Calculated properties

Task: estimate the PET-MAD-S 1.6+D3(BJ) (machine-learned potential) result for In2AlGaS6 (R3).
Answer: volume of the unit cell (hexagonal axes) 589.7 Å³ and number of formula units Z 3

Task: estimate the PBE+D3(BJ) result for CdSn5O6 (Pm).
Answer: volume of the unit cell 208.1 Å³ and number of formula units Z 1